GGA-PBEsol gives Ti3Sb (Pm-3m, No. 221) a cell volume (4 atoms) of 68.95 Å³. GGA-PBE predicts that ordered Hg0.25Zn0.75S0.75Se0.25 (P3m1, No. 156) has a cell volume of 180.6 Å³ and a number of atoms in the cell of 8. r2SCAN meta-GGA gives K3Ta2PO9 (P-3m1, No. 164) a cell volume (15 atoms) of 167.7 Å³ and a volume per atom of 11.18 Å³. r2SCAN meta-GGA predicts that K2PtBi (Amm2) has a cell volume (Z = 4) of 529.6 Å³. SevenNet-0 (machine-learned potential) gives ordered Ba0.5Ca0.5ZrO3 (Cmmm, No. 65) a cell volume (20 atoms) of 292.9 Å³. r²SCAN+rVV10+SOC gives SnZnTe2 (P-6m2) a cell volume (Z = 2) of 298.3 Å³. GGA-PBE gives KLaTiNbO6 (F-43m, No. 216) a cell volume (Z = 4) of 509.8 Å³ and a volume per atom of 12.74 Å³. GGA-PBEsol gives Ag3NbS3Se (R3m) a cell volume (hexagonal axes, 24 atoms) of 636.0 Å³ and a volume per atom of 26.50 Å³. DFT-LDA predicts that In2Al2NAs3 (P-4m2, No. 115) has a cell volume of 172.8 Å³, a number of formula units Z of 1 and a volume per atom of 21.60 Å³. r2SCAN meta-GGA predicts that TiAl2 (Cmmm, No. 65) has a cell volume of 188.6 Å³ and a number of formula units Z of 4. EAM (force field) gives Au2Ag3 (Immm) a cell volume of 167.8 Å³ and a number of formula units Z of 2. r²SCAN+D3(BJ)-ATM predicts that TiRuAl2 (Fm-3m, No. 225) has a cell volume of 229.2 Å³ and a number of atoms in the cell of 16. r2SCAN meta-GGA predicts that Ta3Zr2CN4 (P3m1) has a cell volume of 114.9 Å³ and a number of formula units Z of 1. CHGNet 0.3.0 (machine-learned potential) predicts that Sc3AlN4 (Cmmm, No. 65) has a cell volume of 171.9 Å³ and a number of formula units Z of 2. PET-MAD-S 1.6 (machine-learned potential) gives ZnTe (P6422, No. 181) a cell volume (6 atoms) of 155.7 Å³. GGA-PBEsol predicts that CsRbH2 (R3m) has a cell volume (hexagonal axes, 12 atoms) of 334.1 Å³. r2SCAN meta-GGA predicts that Hf6PdSn (Pm-3) has a cell volume (8 atoms) of 165.4 Å³. PET-OMat-S (machine-learned potential) predicts that ordered Sn0.5Ge0.5 (C2/m, No. 12) has a cell volume (16 atoms) of 479.1 Å³. AM05 predicts that PtPd2Bi3 (R-3c, No. 167) has a cell volume (hexagonal axes) of 810.7 Å³ and a number of atoms in the cell of 36. r²SCAN+D3(BJ)-ATM gives ZnAs2 (P43212, No. 96) a cell volume of 551.8 Å³ and a number of atoms in the cell of 24. r2SCAN meta-GGA gives Hf4V2Ga3C3 (C2/c, No. 15) a cell volume of 696.0 Å³, a number of atoms in the cell of 48 and a volume per atom of 14.50 Å³. r2SCAN meta-GGA gives NbCu2 (I4/mmm, No. 139) a cell volume (Z = 2) of 82.12 Å³ and a volume per atom of 13.69 Å³. GGA-PBE gives ZnF2 (P-3m1) a cell volume (3 atoms) of 45.21 Å³. r2SCAN meta-GGA gives Ca2Ti6O11N2 (Cm) a cell volume (42 atoms) of 516.2 Å³. r2SCAN meta-GGA gives K2NpTa3O12 (R-3m, No. 166) a cell volume (hexagonal axes) of 884.5 Å³ and a number of atoms in the cell of 54. CHGNet 0.3.0 (machine-learned potential) gives Cr3O (P-31c, No. 163) a cell volume of 160.7 Å³, a number of atoms in the cell of 16 and a volume per atom of 10.05 Å³. r2SCAN meta-GGA gives Ho3GaO6 (Cmc21, No. 36) a cell volume of 518.4 Å³, a number of atoms in the cell of 40 and a volume per atom of 12.96 Å³. r²SCAN+rVV10 predicts that LuGaH (Cmcm, No. 63) has a cell volume (Z = 4) of 171.8 Å³. r²SCAN+rVV10 predicts that V3Sb2 (C2/m) has a cell volume (Z = 4) of 365.4 Å³ and a volume per atom of 18.27 Å³. r2SCAN meta-GGA gives IrNiCuAl3 (P4mm, No. 99) a cell volume of 76.12 Å³, a number of formula units Z of 1 and a volume per atom of 12.69 Å³. r2SCAN meta-GGA gives CaRu3O12 (Cc, No. 9) a cell volume of 1199 Å³ and a number of formula units Z of 4. SevenNet-0 (machine-learned potential) gives Zn2SeTe (P3m1, No. 156) a cell volume of 106.4 Å³ and a number of formula units Z of 1.